Computed values

YZrAl4 intermetallic (F-43m); LDA; volume of the unit cell 428.5 Å³; number of formula units Z 4
argentic fluoride (I4/mcm); vdW-DF-cx; volume of the unit cell (Z = 8) 335.3 Å³